formula	functional	surface energy of the lowest termination of the easiest face at the C-rich limit [J/m²]	work function of the lowest termination of the easiest face at the C-rich limit [eV]
rock-salt HfC	r2SCAN meta-GGA	1.88	4.11